Simulation summary

We ran r²SCAN+rVV10 with HSE06 band edges on a chlorine-on-sulfur substitution in rhombohedral Tl3SbS3 in R3m and found that its zero phonon line (hole capture at charge 0) is 1.55 eV, its relaxation energy (hole capture at charge 0) is 0.45 eV, its mean phonon energy (hole capture at charge 0) is 19 meV, its lower bound on the Huang Rhys factor (hole capture at charge 0) is 23.5, its classical barrier to nonradiative capture (hole capture at charge 0) is 0.66 eV and its emission peak if radiative (hole capture at charge 0) is 1.10 eV.

When monoclinic C3H5N3S in P2_1/c is calculated with r²SCAN+rVV10, the theoretical band gap is 3.5 eV.

We ran DFT (r2SCAN) on orthorhombic ScNbCo2Sb2 in Pmn2_1 and found that its gap slope with pressure is 2.2 meV/GPa, its theoretical gap slope with log volume is -0.32 eV, its theoretical least direct gap slope with log volume is -0.62 eV and its hydrostatic bulk modulus is 142 GPa.

We ran r²SCAN+rVV10 on rhombohedral TlHoSe2 in R-3m (at 600 K) and found that its frequency below which heat is carried in 100 nm grains (50%) is 51 cm-1 and its frequency below which heat is carried in 100 nm grains (90%) is 146 cm-1.

When Gd3CuO6 in R-3 is calculated with r²SCAN+U, the density is 7.52 g/cm³ and the energy above competing phases is 106 meV/atom.

When orthorhombic Na3Sr(O2)4 in Fmmm is calculated with hybrid DFT (HSE06), the theoretical gap of one spin is 5.44 eV.

When monoclinic MnGaIrO6 in C2/c is calculated with r²SCAN+U, the mean spins within spheres (Mn) is 3.30 μB and the mean spins within spheres (Ir) is 0.90 μB.

We ran r²SCANh on terbium iron garnet (Tb3Fe5O12) (remark: 4f moments left out) and found that its spin moment of Fe is 3.97 μB.

We ran CHGNet 0.3.0 (machine-learned potential) on hexagonal Ta4SnC2As in P-6m2 and found that its volume is 15 Å³/atom.

When Nb12ZnIn3 in Pmmm is calculated with DFT (r2SCAN), the resistivity times mean free path along worst axis is 13.4 ×10⁻¹⁶ Ω m².

We ran r²SCAN+rVV10 on the (111) face of orthorhombic NaHgBi in Pnma (remark: perhaps lowered by a distortion) and found that its surface energy is 0.4 J/m2.

We ran DFT (r2SCAN) on amorphous B8Fe80P5Si7 (remark: a learned potential made the glass) and found that its density is 7.151 g/cm³, its mean coordination is 12.216, its mean bond length is 2.528 Å and its formation energy is -0.024 eV/atom.

We ran DFT (r2SCAN) on Ni2Rh in Immm and found that its bulk modulus is 229 GPa.

We ran DFT-PBEsol on orthorhombic ZrAgPdAu in Pmmm and found that its lowest optical phonon at the zone centre (negative if imaginary) is -55.14 cm⁻¹.

When tetragonal TiW in P4/nmm is calculated with DFT (r2SCAN), the mean Bader charge (Ti) is 0.90 e and the mean Bader charge (W) is -0.90 e.

We ran DFT (r2SCAN) on hexagonal Hf4SnC3 in P6_3/mmc and found that its bulk modulus is 184 GPa.